First-principles data

* tetragonal LaNiGa3 (I4mm): PBEsol cell volume 182.8 Å³, number of atoms in the cell 10